Simulation summary

DyNiIn2 [Cmcm, orthorhombic] by r2SCAN -> bulk modulus 91 GPa
Fe2Pd7 [Fmmm, orthorhombic] by r2SCAN -> bulk modulus 180 GPa
Sc3HfZr2N6 [C2/m, monoclinic] by r2SCAN -> bulk modulus 239 GPa
Fe3Ni12Zn [P4/mmm] by r2SCAN -> bulk modulus 206 GPa
MgHf2N3 [Cmmm, orthorhombic] by r2SCAN -> bulk modulus 247 GPa
Al4GeSb2Te [I-42m, tetragonal] by r2SCAN+rVV10 -> bulk modulus 57 GPa
Ca3In2P4 [Pnnm, orthorhombic] by r2SCAN -> bulk modulus 55 GPa
Ni8RuSe8 [Fm-3m, cubic] by r2SCAN -> bulk modulus 115 GPa